DFT results

Formula; Symmetry; System; Functional; Remark; Result
hexagonal SrAgP; P6_3/mmc, #194; holes; HSE06 + spin-orbit coupling; -; "Seebeck coefficient at 600 K and a carrier concentration of 1e+18 cm⁻³ 472 uV/K; Seebeck coefficient at 600 K and a carrier concentration of 1e+19 cm⁻³ 278 uV/K; Seebeck coefficient at 600 K and a carrier concentration of 1e+20 cm⁻³ 112 uV/K"
monoclinic Sr3SeO6; P2_1/c, #14; electrons; r2SCAN + spin-orbit coupling; -; "Seebeck coefficient at 600 K and a carrier concentration of 1e+18 cm⁻³ -645 uV/K; Seebeck coefficient at 600 K and a carrier concentration of 1e+19 cm⁻³ -448 uV/K; Seebeck coefficient at 600 K and a carrier concentration of 1e+20 cm⁻³ -262 uV/K; Seebeck coefficient at 600 K and a carrier concentration of 1e+21 cm⁻³ -110 uV/K"
cubic Ni2Sc2O7; Fd-3m, #227; holes; r2SCAN+U + spin-orbit coupling; The undoped crystal's own electrons and holes change the coefficient by 10 μV/K or more up to 10¹⁹ per cm³ at 900 K, and the second set's often at heavier doping and lower temperature too. Those values hang on the gap, and on giving electrons and holes the same relaxation time. HSE06 gives these bands a gap of 1.99 eV; "Seebeck coefficient at 600 K and a carrier concentration of 1e+18 cm⁻³ 770 uV/K; Seebeck coefficient at 600 K and a carrier concentration of 1e+19 cm⁻³ 574 uV/K; Seebeck coefficient at 600 K and a carrier concentration of 1e+20 cm⁻³ 376 uV/K; Seebeck coefficient at 600 K and a carrier concentration of 1e+21 cm⁻³ 186 uV/K"
tetragonal BaBi2Nb2O9; I4/mmm, #139; holes; HSE06 + spin-orbit coupling; -; "Seebeck coefficient at 600 K and a carrier concentration of 1e+18 cm⁻³ 720 uV/K; Seebeck coefficient at 600 K and a carrier concentration of 1e+19 cm⁻³ 522 uV/K; Seebeck coefficient at 600 K and a carrier concentration of 1e+20 cm⁻³ 326 uV/K; Seebeck coefficient at 600 K and a carrier concentration of 1e+21 cm⁻³ 141 uV/K"
orthorhombic Cu2ZnGeSe2S2; Pmn2_1, #31; electrons; HSE06 + spin-orbit coupling; -; "Seebeck coefficient at 600 K and a carrier concentration of 1e+18 cm⁻³ -377 uV/K; Seebeck coefficient at 600 K and a carrier concentration of 1e+19 cm⁻³ -199 uV/K; Seebeck coefficient at 600 K and a carrier concentration of 1e+20 cm⁻³ -116 uV/K"
SrGa2S4; Cccm; electrons; HSE06 + spin-orbit coupling; -; "Seebeck coefficient at 600 K and a carrier concentration of 1e+18 cm⁻³ -525 uV/K; Seebeck coefficient at 600 K and a carrier concentration of 1e+19 cm⁻³ -332 uV/K; Seebeck coefficient at 600 K and a carrier concentration of 1e+20 cm⁻³ -172 uV/K; Seebeck coefficient at 600 K and a carrier concentration of 1e+21 cm⁻³ -54 uV/K"
Nb2O3; C2/c; electrons; r2SCAN + spin-orbit coupling; The undoped crystal's own electrons and holes change the coefficient by 10 μV/K or more up to 10²¹ per cm³ at 300 K, up to 10²¹ at 600 K and up to 10²¹ at 900 K, and the second set's often at heavier doping and lower temperature too. Those values, of which some even have their sign reversed, hang on the overlap, and on giving electrons and holes the same relaxation time. r2SCAN can close a real gap. HSE06 gives these bands no gap; "Seebeck coefficient at 600 K and a carrier concentration of 1e+18 cm⁻³ 0 uV/K; Seebeck coefficient at 600 K and a carrier concentration of 1e+19 cm⁻³ 0 uV/K; Seebeck coefficient at 600 K and a carrier concentration of 1e+20 cm⁻³ 0 uV/K; Seebeck coefficient at 600 K and a carrier concentration of 1e+21 cm⁻³ -3 uV/K"
monoclinic InGeS3; C2/m, #12; holes; r2SCAN + spin-orbit coupling; The undoped crystal's own electrons and holes change the coefficient by 10 μV/K or more up to 10¹⁹ per cm³ at 900 K, and the second set's often at heavier doping and lower temperature too. Those values hang on the gap, and on giving electrons and holes the same relaxation time. r2SCAN usually makes a gap too narrow. HSE06 gives these bands a gap of 1.41 eV; "Seebeck coefficient at 600 K and a carrier concentration of 1e+18 cm⁻³ 683 uV/K; Seebeck coefficient at 600 K and a carrier concentration of 1e+19 cm⁻³ 486 uV/K; Seebeck coefficient at 600 K and a carrier concentration of 1e+20 cm⁻³ 289 uV/K; Seebeck coefficient at 600 K and a carrier concentration of 1e+21 cm⁻³ 98 uV/K"
trigonal ordered Ge0.5Si0.5O2; P3_121, #152; holes; r2SCAN + spin-orbit coupling; The holes are so heavy that they may hop rather than move in bands, which the calculation assumes; "Seebeck coefficient at 600 K and a carrier concentration of 1e+18 cm⁻³ 848 uV/K; Seebeck coefficient at 600 K and a carrier concentration of 1e+19 cm⁻³ 649 uV/K; Seebeck coefficient at 600 K and a carrier concentration of 1e+20 cm⁻³ 451 uV/K; Seebeck coefficient at 600 K and a carrier concentration of 1e+21 cm⁻³ 253 uV/K"
orthorhombic NbIrSi; Pnma, #62; electrons; r2SCAN + spin-orbit coupling; The undoped crystal's own electrons and holes change the coefficient by 10 μV/K or more up to 10²¹ per cm³ at 300 K, up to 10²¹ at 600 K and up to 10²¹ at 900 K, and the second set's often at heavier doping and lower temperature too. Those values, of which some even have their sign reversed, hang on the overlap, and on giving electrons and holes the same relaxation time. HSE06 gives these bands no gap; "Seebeck coefficient at 600 K and a carrier concentration of 1e+18 cm⁻³ -2 uV/K; Seebeck coefficient at 600 K and a carrier concentration of 1e+19 cm⁻³ -2 uV/K; Seebeck coefficient at 600 K and a carrier concentration of 1e+20 cm⁻³ -2 uV/K; Seebeck coefficient at 600 K and a carrier concentration of 1e+21 cm⁻³ -7 uV/K"
tetragonal Sr2ZnN2; I4/mmm, #139; holes; r2SCAN + spin-orbit coupling; The undoped crystal's own electrons and holes change the coefficient by 10 μV/K or more up to 10¹⁸ per cm³ at 900 K, and the second set's often at heavier doping and lower temperature too. Those values hang on the gap, and on giving electrons and holes the same relaxation time. r2SCAN usually makes a gap too narrow. HSE06 gives these bands a gap of 1.64 eV; "Seebeck coefficient at 600 K and a carrier concentration of 1e+18 cm⁻³ 702 uV/K; Seebeck coefficient at 600 K and a carrier concentration of 1e+19 cm⁻³ 504 uV/K; Seebeck coefficient at 600 K and a carrier concentration of 1e+20 cm⁻³ 308 uV/K; Seebeck coefficient at 600 K and a carrier concentration of 1e+21 cm⁻³ 124 uV/K"
orthorhombic BaGa2Se4; Cccm, #66; holes; HSE06 + spin-orbit coupling; -; "Seebeck coefficient at 600 K and a carrier concentration of 1e+18 cm⁻³ 642 uV/K; Seebeck coefficient at 600 K and a carrier concentration of 1e+19 cm⁻³ 445 uV/K; Seebeck coefficient at 600 K and a carrier concentration of 1e+20 cm⁻³ 258 uV/K; Seebeck coefficient at 600 K and a carrier concentration of 1e+21 cm⁻³ 99 uV/K"
coesite (SiO2); C2/c, #15; holes; r2SCAN + spin-orbit coupling; -; "Seebeck coefficient at 600 K and a carrier concentration of 1e+18 cm⁻³ 778 uV/K; Seebeck coefficient at 600 K and a carrier concentration of 1e+19 cm⁻³ 580 uV/K; Seebeck coefficient at 600 K and a carrier concentration of 1e+20 cm⁻³ 383 uV/K; Seebeck coefficient at 600 K and a carrier concentration of 1e+21 cm⁻³ 195 uV/K"
zincblende MgSe; -; holes; HSE06 + spin-orbit coupling; -; "Seebeck coefficient at 600 K and a carrier concentration of 1e+18 cm⁻³ 701 uV/K; Seebeck coefficient at 600 K and a carrier concentration of 1e+19 cm⁻³ 504 uV/K; Seebeck coefficient at 600 K and a carrier concentration of 1e+20 cm⁻³ 309 uV/K; Seebeck coefficient at 600 K and a carrier concentration of 1e+21 cm⁻³ 143 uV/K"
rhombohedral BiSb3Te6; R-3m, #166; holes; HSE06 + spin-orbit coupling; -; "Seebeck coefficient at 600 K and a carrier concentration of 1e+18 cm⁻³ 68 uV/K; Seebeck coefficient at 600 K and a carrier concentration of 1e+19 cm⁻³ 201 uV/K; Seebeck coefficient at 600 K and a carrier concentration of 1e+20 cm⁻³ 176 uV/K; Seebeck coefficient at 600 K and a carrier concentration of 1e+21 cm⁻³ 46 uV/K"
orthorhombic PbZrO3; Imma, #74; electrons; HSE06 + spin-orbit coupling; -; "Seebeck coefficient at 600 K and a carrier concentration of 1e+18 cm⁻³ -456 uV/K; Seebeck coefficient at 600 K and a carrier concentration of 1e+19 cm⁻³ -262 uV/K; Seebeck coefficient at 600 K and a carrier concentration of 1e+20 cm⁻³ -100 uV/K"
melilite-type Ba2ZnGe2OS6; -; electrons; HSE06 + spin-orbit coupling; -; "Seebeck coefficient at 600 K and a carrier concentration of 1e+18 cm⁻³ -429 uV/K; Seebeck coefficient at 600 K and a carrier concentration of 1e+19 cm⁻³ -237 uV/K; Seebeck coefficient at 600 K and a carrier concentration of 1e+20 cm⁻³ -91 uV/K"
tetragonal Na3AuO2; P4_2/mnm, #136; holes; r2SCAN + spin-orbit coupling; The holes are so heavy that they may hop rather than move in bands, which the calculation assumes; "Seebeck coefficient at 600 K and a carrier concentration of 1e+18 cm⁻³ 781 uV/K; Seebeck coefficient at 600 K and a carrier concentration of 1e+19 cm⁻³ 583 uV/K; Seebeck coefficient at 600 K and a carrier concentration of 1e+20 cm⁻³ 385 uV/K; Seebeck coefficient at 600 K and a carrier concentration of 1e+21 cm⁻³ 190 uV/K"
rhombohedral Mg3WO6; R-3, #148; holes; HSE06 + spin-orbit coupling; The holes are so heavy that they may hop rather than move in bands, which the calculation assumes; "Seebeck coefficient at 600 K and a carrier concentration of 1e+18 cm⁻³ 814 uV/K; Seebeck coefficient at 600 K and a carrier concentration of 1e+19 cm⁻³ 615 uV/K; Seebeck coefficient at 600 K and a carrier concentration of 1e+20 cm⁻³ 416 uV/K; Seebeck coefficient at 600 K and a carrier concentration of 1e+21 cm⁻³ 214 uV/K"
pyrite-type MgSe2; Pa-3, #205; holes; HSE06 + spin-orbit coupling; -; "Seebeck coefficient at 600 K and a carrier concentration of 1e+18 cm⁻³ 702 uV/K; Seebeck coefficient at 600 K and a carrier concentration of 1e+19 cm⁻³ 504 uV/K; Seebeck coefficient at 600 K and a carrier concentration of 1e+20 cm⁻³ 307 uV/K; Seebeck coefficient at 600 K and a carrier concentration of 1e+21 cm⁻³ 119 uV/K"
rhombohedral LaAlH6; R-3m, #166; holes; r2SCAN + spin-orbit coupling; -; "Seebeck coefficient at 600 K and a carrier concentration of 1e+18 cm⁻³ 699 uV/K; Seebeck coefficient at 600 K and a carrier concentration of 1e+19 cm⁻³ 501 uV/K; Seebeck coefficient at 600 K and a carrier concentration of 1e+20 cm⁻³ 305 uV/K; Seebeck coefficient at 600 K and a carrier concentration of 1e+21 cm⁻³ 132 uV/K"
orthorhombic MgB2C2; Pnnm, #58; holes; HSE06 + spin-orbit coupling; -; "Seebeck coefficient at 600 K and a carrier concentration of 1e+18 cm⁻³ 599 uV/K; Seebeck coefficient at 600 K and a carrier concentration of 1e+19 cm⁻³ 402 uV/K; Seebeck coefficient at 600 K and a carrier concentration of 1e+20 cm⁻³ 217 uV/K; Seebeck coefficient at 600 K and a carrier concentration of 1e+21 cm⁻³ 98 uV/K"
monoclinic AgSCN; -; electrons; r2SCAN + spin-orbit coupling; -; "Seebeck coefficient at 600 K and a carrier concentration of 1e+18 cm⁻³ -668 uV/K; Seebeck coefficient at 600 K and a carrier concentration of 1e+19 cm⁻³ -470 uV/K; Seebeck coefficient at 600 K and a carrier concentration of 1e+20 cm⁻³ -278 uV/K; Seebeck coefficient at 600 K and a carrier concentration of 1e+21 cm⁻³ -123 uV/K"
rhombohedral Ba3Al3P5; R-3c, #167; holes; DFT-HSE06; -; "Seebeck coefficient at 600 K and a carrier concentration of 1e+18 cm⁻³ 655 uV/K; Seebeck coefficient at 600 K and a carrier concentration of 1e+19 cm⁻³ 457 uV/K; Seebeck coefficient at 600 K and a carrier concentration of 1e+20 cm⁻³ 258 uV/K; Seebeck coefficient at 600 K and a carrier concentration of 1e+21 cm⁻³ 55 uV/K"